VSn2S6 (space group R-3, rhombohedral) | HSE06+D3(BJ) | conventional cell volume (hexagonal axes, Z = 3): 543.5 Å³ | volume per atom: 20.13 Å³
Bi2Sn2S5 (space group P-3m1, trigonal) | r2SCAN+rVV10 | cell volume V: 227.9 Å³ | number of formula units Z: 1 | volume per atom: 25.32 Å³
Hf5Zn3 (space group P4/mmm, tetragonal) | N12 | unit cell volume (8 atoms): 149.5 Å³
Sn5CdSe6 (space group C2/m, monoclinic) | r2SCAN meta-GGA | unit cell volume (24 atoms): 641.9 Å³
Cd2Ni5Zn5 (space group P-3m1) | DFT (PBEsol) | volume of the conventional unit cell: 166.4 Å³ | number of formula units Z: 1
Sc2SiSb (space group Cmcm, orthorhombic) | DFT (PBEsol) | unit-cell volume (Z = 4): 334.6 Å³
CoAl2 (space group P-3m1, trigonal) | DFT (PBEsol) | unit cell volume: 39.82 Å³ | number of formula units Z: 1
Ba8P4OH2 (space group I4/mmm, tetragonal) | DFT (PBEsol) (remark: doubtful) | conventional cell volume (Z = 2): 856.3 Å³ | volume per atom: 28.54 Å³